Calculated properties

Q: What does MACE-MPA-0 (machine-learned potential) give for Ce₂NiRh₅B₂ (No. 139)?
A: The unit-cell volume (Z = 2) is 295.9 Å³.

Q: What does optB88-vdW give for Heusler Ni₂MnIn?
A: The cell volume V (16 atoms) is 220.8 Å³.

Q: What does PBEsol give for CdHgZn₃Se₅ (No. 160)?
A: The unit-cell volume (hexagonal axes) is 744.4 Å³ and the number of formula units Z is 3.

Q: What does r2SCAN give for Au2Al3Si5 (P21/m)?
A: The volume of the conventional unit cell (80 atoms) is 1530 Å³ and the volume per atom is 19.12 Å³.

Q: What does r2SCAN give for Ba₂Ca₂GaSn (No. 2)?
A: The cell volume V (Z = 2) is 455.1 Å³.

Q: What does r²SCAN+rVV10 give for CdI2-type SiS₂?
A: The unit cell volume (Z = 1) is 54.96 Å³ and the volume per atom is 18.32 Å³.

Q: What does r²SCAN+D3(BJ) give for TaW3Se8 (Imm2)?
A: The cell volume V (Z = 2) is 500.6 Å³.

Task: estimate the HSE06 result for YPdP (F-43m).
Answer: unit-cell volume 240.5 Å³, number of formula units Z 4 and volume per atom 20.04 Å³

Q: What does PBEsol give for Ga₂Al₂PBi₃ (No. 160)?
A: The conventional cell volume (hexagonal axes) is 691.7 Å³ and the number of atoms in the cell is 24.

Q: What does PET-OMat-S (machine-learned potential) give for Ta₃Nb₉Cr₄ (No. 221)?
A: The unit cell volume is 266.6 Å³ and the number of formula units Z is 1.

Task: estimate the PBEsol result for Pt5Sn2 (P4/mmm).
Answer: conventional cell volume (7 atoms) 121.2 Å³ and volume per atom 17.31 Å³

Task: estimate the PBEsol result for TaNb₃Se₃S₃ (No. 6).
Answer: unit cell volume 184.3 Å³ and number of formula units Z 1